Simulation summary

According to HISS+SOC, Hf2Ge (space group I4/mcm) ((110) in-plane biaxial strain of +1.6%, no out-of-plane cell relaxation) (remark: doubtful) has a density of states within about 0.2 eV of the Fermi energy of 0.345 states/eV per atom. At the PBEsol level, Al4Ni2RhIr (space group R-3m) shows a density of states within about 0.2 eV of the Fermi energy of 0.564 states/eV per atom, a VRH shear modulus G of 37.78 GPa, a Young's modulus (Voigt–Reuss–Hill average) of 106.5 GPa, a second-order elastic constant C11 of 313.8 GPa, a second-order elastic constant C12 of 157.0 GPa and a second-order elastic constant C13 of 119.9 GPa. At the r²SCAN level, awaruite (FeNi3) (-3% strain along [110], no Poisson relaxation) shows a density of states within about 0.2 eV of the Fermi energy of 0.575 states/eV per atom, an avg. Fermi velocity vF of 3.904 10⁵ m/s, a spin polarisation near the Fermi level of -56.25 %, a largest on-site spin moment of 3.171 μ_B, a total energy per atom referenced to zero strain of 13.06 meV atom⁻¹ and a uniaxial stress (tension positive) of -13.38 GPa. Experimentally, unstrained FeNi3 (Pm-3m) has an ordered moment of 3 μB (for Fe, ordered alloy, approximate value, neutron scattering). At the r²SCAN level, AlMn3Ta2 (space group P4/mmm) shows a density of states within about 0.2 eV of the Fermi energy of 0.442 states/eV per atom, a spin polarisation near the Fermi level of -5.17 % and a largest on-site spin moment of 3.281 μ_B. At the LDA level, Cu7Ag (space group P4/mmm) shows a density of states within about 0.2 eV of the Fermi energy of 0.298 states/eV per atom. At the OFR2 level, MoSi2-type AlAu2 (+1.6% [110] uniaxial strain) shows a density of states within about 0.2 eV of the Fermi energy of 0.244 states/eV per atom, an avg. Fermi velocity vF of 11.53 10⁵ m/s, a total energy per atom referenced to zero strain of 1.299 meV atom⁻¹ and a uniaxial stress (tension positive) of 1.511 GPa. According to r²SCAN, ordered Ti0.5Zr0.5Si (space group C2/m) has a density of states within about 0.2 eV of the Fermi energy of 0.499 states/eV per atom, an avg. Fermi velocity vF of 4.640 10⁵ m/s, a direction-averaged Drude plasma frequency of 5.163 eV and a direction-averaged ρλ of 11.41 10⁻¹⁶ Ω m². At the PBEsol level, Y5N (space group R-3m) shows a density of states within about 0.2 eV of the Fermi energy of 1.031 states/eV per atom, a VRH shear modulus G of 27.82 GPa, a Young's modulus (Voigt–Reuss–Hill average) of 71.59 GPa, a second-order elastic constant C11 of 115.8 GPa, a second-order elastic constant C12 of 40.50 GPa and a second-order elastic constant C13 of 19.21 GPa.